Calculated properties

crystal & symmetry & functional & result \\
\hline
orthorhombic OsCoY & Imma & DFT (r2SCAN) & max. atomic-sphere spin moment m_s 1.64 μB; average spin splitting within 1 eV below the valence band maximum 0.241 eV; avg. spin splitting (CBM to CBM + 1 eV) 0.18 eV; maximum spin polarisation of the current 72 %; energy of the most stable non-altermagnetic spin configuration with respect to the most stable altermagnetic one 26 meV per magnetic atom \\
triclinic IrLi4O5 & P-1 & DFT (r2SCAN) & max. atomic-sphere spin moment m_s 1.06 μB \\